Calculated properties

[r²SCAN+U] NiGeO2 in P21: volume of the conventional unit cell (Z = 2) = 124.1 Å³
[vdW-DF3-opt2] Te3Ti in P2_1/m: volume of the unit cell = 213.5 Å³, number of formula units Z = 2
[r2SCAN] CaPd5Si3 in Pnma: cell volume = 569.2 Å³, number of atoms in the cell = 36
[HSEsol] CsK2Zn3As3 in P-62m: volume of the unit cell (9 atoms) = 247.0 Å³, volume per atom = 27.45 Å³
[r2SCAN] Mg2Pd3Sc3 in P6_3/mcm: volume of the conventional unit cell = 300.2 Å³, number of atoms in the cell = 16, volume per atom = 18.76 Å³
[r2SCAN] Fe2Mn in Cmcm: volume of the unit cell (12 atoms) = 120.3 Å³
[r2SCAN] Al4NbY in F-43m: conventional cell volume (Z = 4) = 428.2 Å³
[HSE06] Cu2Se3Zr in C2/m: unit-cell volume (Z = 4) = 515.3 Å³
[r²SCAN+SOC] Cs3F6Sc in I4/m: conventional cell volume (Z = 2) = 438.1 Å³, volume per atom = 21.91 Å³
[r2SCAN] CSn2Ti4 in I4/mmm: volume of the unit cell = 243.3 Å³, number of atoms in the cell = 14
[PBE+U] BaEu2Li4Pb8 in C2/m: conventional cell volume = 888.0 Å³, number of atoms in the cell = 30
[r2SCAN] Mg2Ni2RuZn5 in P4/mbm: conventional cell volume = 281.8 Å³, number of formula units Z = 2
[PET-MAD-S 1.6 (machine-learned potential)] Hg5SSeTe3 in R3m: volume of the unit cell (hexagonal axes) = 973.7 Å³, number of formula units Z = 3, volume per atom = 32.46 Å³
[r2SCAN] Si6TaTiV in P2: cell volume = 123.0 Å³, number of formula units Z = 1, volume per atom = 13.67 Å³
[r²SCAN+rVV10] TlSn30TcSe32 in P1: cell volume V = 1730 Å³, number of atoms in the cell = 64
[r2SCAN] AlGa2N5Y2 in R3m: unit cell volume (hexagonal axes) = 413.7 Å³, number of formula units Z = 3
[r2SCAN] Ge2LaMnTi in I-4m2: unit cell volume = 202.3 Å³, number of formula units Z = 2
[PET-OMat-S (machine-learned potential)] Nb2Ru5Ta2 in Immm: volume of the unit cell (18 atoms) = 286.4 Å³
[PET-OMAD-S (machine-learned potential)] rock-salt CSc: unit cell volume (8 atoms) = 99.38 Å³
[rVV10] BiAsTe3 in R3m: unit cell volume (hexagonal axes) = 490.2 Å³, number of atoms in the cell = 15
[LDA] wurtzite BeTe in P6_3mc: volume of the unit cell = 85.57 Å³, number of atoms in the cell = 4
[PW91] quartz-type GeO2: volume of the unit cell = 129.6 Å³, number of atoms in the cell = 9, volume per atom = 14.40 Å³
[rev-vdW-DF2] Mo2S3Se in P3m1: cell volume (6 atoms) = 110.8 Å³
[PBEsol] Al3B2N6Sc in P1: unit cell volume = 109.9 Å³, number of formula units Z = 1